First-principles data

formula; space group; functional; remark; result
melilite-type Sr2MnGe2OS6; -; r2SCAN meta-GGA; -; "O 2p PDOS per atom integrated over occupied states 5.0; centroid of the occupied O 2p PDOS (E_VBM = 0) -4.16 eV; S 3p PDOS per atom integrated over occupied states 4.9; centroid of the occupied S 3p PDOS (E_VBM = 0) -2.01 eV"
YRu2GaC; Cmcm; r2SCAN meta-GGA; metallic, and in good metals electrons carry most of the heat; "K/G 3.01; longitudinal wave speed c_L 5.54 km/s; transverse sound velocity 2.66 km/s; average speed of sound 2.99 km/s; θ_D 356 K; minimum lattice thermal conductivity 0.97 W/m-K"